Crystal; Symmetry; Theory; Remark; Total spin moment per formula unit [μB]
Fe3Ni5; P4/mmm; GGA-PBEsol; another spin order may be lower; 10.74
Fe8Ga; I4/mmm; r²SCAN; -; 20.89
LiYF4; I41/a; r2SCAN+rVV10; -; 0.00
TmCo3B2; P6/mmm; r²SCAN; 4f moments left out; 0.29